DFT results

Ca3Y3AsP2S3 in Cm was studied in DFT-HSE06, where its harmonic mean of the directional hole effective masses equals 0.429 mₑ, its Voigt–Reuss–Hill shear modulus equals 48.04 GPa, its Hill-averaged Young's modulus equals 116.7 GPa, its energy relative to the composition-weighted average of CaYAsS and CaYPS in their R3m forms equals 1.144 meV per atom, its Poisson's ratio (Hill) equals 0.215 and its longitudinal acoustic velocity (polycrystalline average) equals 6.029 km/s.
Within DFT-r2SCAN, CrP2 in P6_3/mmc is found to have a harmonic mean of the directional hole effective masses of 0.680 mₑ, a Voigt–Reuss–Hill shear modulus of 76.55 GPa, a Hill-averaged Young's modulus of 196.3 GPa, an elastic modulus C11 of 188.1 GPa and an elastic modulus C12 of 107.2 GPa.
C18H4Cl4As4S4 in P-1 (uniaxial strain ∥ [001]: +3%, transverse dimensions constant) was studied in HSE06+D3(BJ) (remark: doubtful), where its harmonic mean of the directional hole effective masses equals 2.742 mₑ.
Within SCAN, Rb2TeO2F4 in I4/m (remark: doubtful) is found to have a harmonic mean of the directional hole effective masses of 5.761 mₑ.
Sr2BiSbO2Te3 in Cm was studied in DFT-r2SCAN (remark: doubtful), where its harmonic mean of the directional hole effective masses equals 0.358 mₑ.
ordered Ba0.5Sr1.5TeBr2 in Pm was studied in r2SCAN+D3(BJ), where its harmonic mean of the directional hole effective masses equals 0.811 mₑ, its ω_max(Γ) of the simulation cell equals 155.2 cm^-1 and its energy relative to the composition-weighted average of Sr2TeBr2 and Ba2TeBr2 in their R-3m forms equals 4.083 meV per atom.
Within DFT-PBEsol, brookite TiO2 is found to have a harmonic mean of the directional hole effective masses of 1.464 mₑ. In the lab, TiO2 (anatase, I41/amd) shows a hole mass of 0.8 m_e (298 K).
Within DFT-PBEsol, NaYIn2I6 in R3 is found to have a harmonic mean of the directional hole effective masses of 1.393 mₑ, a Voigt–Reuss–Hill shear modulus of 3.56 GPa, a Hill-averaged Young's modulus of 9.85 GPa, an elastic modulus C11 of 21.27 GPa and an elastic modulus C12 of 16.18 GPa.
Within PBEsol+D3(BJ), S in P3_221 is found to have a harmonic mean of the directional hole effective masses of 1.721 mₑ.
CaZrIrAl in F-43m was studied in DFT-r2SCAN (remark: doubtful), where its harmonic mean of the directional hole effective masses equals 0.716 mₑ.
Pb2GeO4 in P2_1/c was studied in DFT-PBEsol, where its harmonic mean of the directional hole effective masses equals 1.736 mₑ.
Within SCAN, YAuO2 in P6_3/mmc (-3% uniaxial deformation along [11-20]) is found to have a harmonic mean of the directional hole effective masses of 0.664 mₑ, a strain-induced change in total energy of 6.736 meV per atom and a uniaxial normal stress (compression negative) of -4.366 GPa.
Within DFT-PBEsol, ordered Mg0.25Cd0.5Zn0.25S in P3m1 is found to have a harmonic mean of the directional hole effective masses of 0.477 mₑ, a Voigt–Reuss–Hill shear modulus of 19.66 GPa, a Hill-averaged Young's modulus of 53.41 GPa, an elastic modulus C11 of 88.73 GPa and an elastic modulus C12 of 50.79 GPa.
Bi2S2Se in Immm was studied in revTPSS, where its harmonic mean of the directional hole effective masses equals 0.246 mₑ.
Cs2CeI6 in P-3m1 was studied in SG4, where its harmonic mean of the directional hole effective masses equals 0.958 mₑ, its Voigt–Reuss–Hill shear modulus equals 3.12 GPa, its Hill-averaged Young's modulus equals 8.19 GPa, its elastic modulus C11 equals 17.19 GPa and its elastic modulus C12 equals 5.67 GPa.
Within DFT-r2SCAN, Au2ZnSiSe4 in Pmn2_1 (-3% uniaxial deformation along [001]) (remark: doubtful) is found to have a harmonic mean of the directional hole effective masses of 0.634 mₑ.
InAl4As4Sb in Imm2 was studied in DFT-PBEsol, where its harmonic mean of the directional hole effective masses equals 0.186 mₑ, its Voigt–Reuss–Hill shear modulus equals 34.02 GPa, its Hill-averaged Young's modulus equals 86.78 GPa, its Poisson's ratio (Hill) equals 0.276 and its empirical-model Hv equals 5.136 GPa.
MgAl2O4 in R3m (-3.6% uniaxial deformation along [11-20]) was studied in DFT-HSE06 (remark: doubtful), where its harmonic mean of the directional hole effective masses equals 1.696 mₑ.
ordered Ga0.2Al0.8P0.8As0.2 in R3m (under +1.2% shear between [0001] and [11-20]) was studied in DFT-PBEsol, where its harmonic mean of the directional hole effective masses equals 0.329 mₑ, its median energy of optical excitations equals 4.490 eV, its strain-induced change in total energy equals 0.374 meV per atom and its shearing stress equals 0.478 GPa.
W2Mo2Te3S3Se2 in Pm was studied in optB88-vdW, where its harmonic mean of the directional hole effective masses equals 1.190 mₑ.
Within r2SCAN+D3(BJ)+SOC, C3F3BrN2S3 in P21/m (on the lattice of C3H3BrN2S3) (remark: doubtful) is found to have a harmonic mean of the directional hole effective masses of 1.947 mₑ.
C8H8I4 in P2_1/c was studied in PBEsol+D3, where its harmonic mean of the directional hole effective masses equals 1.433 mₑ.
CdPb4Se5 in I4/mmm (+1% (110) biaxial strain) was studied in DFT-r2SCAN, where its harmonic mean of the directional hole effective masses equals 0.239 mₑ, its strain-induced change in total energy equals 2.090 meV per atom and its half-trace of the in-plane stress tensor (compression negative) equals 1.131 GPa.
Within DFT-PBEsol, Ra3Sr3S2O4 in P-1 is found to have a harmonic mean of the directional hole effective masses of 0.914 mₑ, a Voigt–Reuss–Hill shear modulus of 26.07 GPa, a Hill-averaged Young's modulus of 64.24 GPa, an ω_max(Γ) of the simulation cell of 364.2 cm^-1, a Poisson's ratio (Hill) of 0.232 and a longitudinal acoustic velocity (polycrystalline average) of 3.458 km/s.